DFT results

PBEsol+SOC run on Li3ScBi2 [P-3m1], on the lattice of Li3TbBi2 finished: average DOS within approximately ±0.2 eV of the Fermi level = 0.232 states/eV per atom
LDA run on Ni7Al [Fm-3m] finished: average DOS within approximately ±0.2 eV of the Fermi level = 1.423 states/eV per atom, near-E_F spin polarization = -53.92 %, largest atomic spin magnetic moment = 0.391 μ_B